the (111) Mn3AlC surface in Pm-3m (outermost layer Mn3Al, subsurface C and, on the other side, outermost layer C, subsurface Mn3Al) was studied in DFT-r2SCAN, where its surface energy averaged over both terminations equals 2.13 J m⁻² and its mean tensile surface stress averaged over in-plane directions equals 1.2 N/m. The (0001) surface of YScAg2Sn2 in P3m1 (ending in Y over Sn and, on the other side, ending in Ag over Sn and Sc) was studied in DFT-r2SCAN, where its surface energy averaged over both terminations equals 1.36 J m⁻² and its mean tensile surface stress averaged over in-plane directions equals 0.4 N/m. Within DFT-r2SCAN, the (110) surface of La5Si4 in P41212 (ending in 2 La over 2 Si and, on the other side, ending in 2 Si over 2 La) is found to have a surface energy averaged over both terminations of 0.93 J m⁻² and a mean tensile surface stress averaged over in-plane directions of 1.5 N/m. Within DFT-r2SCAN, the (110) ordered Ga0.25Al0.75N surface in P-43m (outermost layer GaAlN2, subsurface Al2N2 and, on the other side, outermost layer Al2N2, subsurface GaAlN2) is found to have a surface energy averaged over both terminations of 2.40 J m⁻², an occupied surface-state level above the bulk VBM of 0.55 eV, an energy separation of unfilled surface states below the conduction-band bottom of 0.57 eV and a mean tensile surface stress averaged over in-plane directions of -0.9 N/m. the (001) MoMnAs2 surface in Pmn2_1 (outermost layer As, subsurface Mo and, on the other side, outermost layer As, subsurface Mn) was studied in DFT-r2SCAN, where its surface energy averaged over both terminations equals 1.35 J m⁻² and its mean tensile surface stress averaged over in-plane directions equals -0.1 N/m. Within r2SCAN+U, the (01-12) surface of Cs2KVF6 in R-3m (ending in F over 2 Cs and, on the other side, ending in KVF4 over F) is found to have a surface energy averaged over both terminations of 0.42 J m⁻², an energy separation of unfilled surface states below the conduction-band bottom of 0.18 eV and a mean tensile surface stress averaged over in-plane directions of 0.4 N/m. the (100) Heusler Cu2TiIn surface (outermost layer 2 Cu, subsurface TiIn and, on the other side, outermost layer TiIn, subsurface 2 Cu) was studied in DFT-r2SCAN, where its surface energy averaged over both terminations equals 1.78 J m⁻² and its mean tensile surface stress averaged over in-plane directions equals 2.8 N/m. Within DFT-r2SCAN, the (111) perovskite Ti3AlC surface (outermost layer C, subsurface Ti3Al and, on the other side, outermost layer Ti3Al, subsurface C) is found to have a surface energy averaged over both terminations of 2.68 J m⁻² and a mean tensile surface stress averaged over in-plane directions of 1.3 N/m. Within r2SCAN+rVV10, the (001) AuIn5Te8 surface in C2 (outermost layer Te, subsurface AuIn and, on the other side, outermost layer InTe2, subsurface Te) is found to have a surface energy averaged over both terminations of 0.42 J m⁻² and a mean tensile surface stress averaged over in-plane directions of 0.1 N/m. Within DFT-r2SCAN, the (110) surface of Ti2Si in I4/mcm (ending in 2 Ti over Ti and, on the other side, ending in Ti over 2 Si) is found to have a surface energy averaged over both terminations of 2.67 J m⁻² and a mean tensile surface stress averaged over in-plane directions of 1.0 N/m. The (001) surface of MnNi6Ge in P4/mmm (ending in MnNi2Ge over 4 Ni and, on the other side, ending in 4 Ni over MnNi2Ge) was studied in DFT-r2SCAN, where its surface energy averaged over both terminations equals 2.30 J m⁻² and its mean tensile surface stress averaged over in-plane directions equals 2.0 N/m. The (100) surface of CeCr2Si2C in P4/mmm (ending in CeCrC over CrSi2 and, on the other side, ending in CrSi2 over CeCrC) was studied in DFT-r2SCAN, where its surface energy averaged over both terminations equals 1.76 J m⁻² and its mean tensile surface stress averaged over in-plane directions equals 1.5 N/m. the (100) ScHfGe2 surface in Amm2 (outermost layer ScGe, subsurface HfGe and, on the other side, outermost layer HfGe, subsurface ScGe) was studied in DFT-r2SCAN, where its surface energy averaged over both terminations equals 1.43 J m⁻² and its mean tensile surface stress averaged over in-plane directions equals 1.9 N/m. the (001) SrAu2ZnSn surface in I-4m2 (outermost layer a half layer of Au, subsurface Sr and, on the other side, outermost layer a half layer of Au, subsurface ZnSn) was studied in DFT-r2SCAN, where its surface energy averaged over both terminations equals 0.86 J m⁻² and its mean tensile surface stress averaged over in-plane directions equals 0.3 N/m. the (001) CaLaMgZn surface in P4mm (outermost layer Ca, subsurface Zn and, on the other side, outermost layer Mg, subsurface La) was studied in DFT-r2SCAN, where its surface energy averaged over both terminations equals 0.64 J m⁻² and its mean tensile surface stress averaged over in-plane directions equals 0.7 N/m. the (11-1) Zr8O3N surface in C2/m (outermost layer 2 Zr, subsurface 2 O and, on the other side, outermost layer 2 Zr, subsurface ON) was studied in DFT-r2SCAN, where its surface energy averaged over both terminations equals 1.63 J m⁻² and its mean tensile surface stress averaged over in-plane directions equals 2.3 N/m.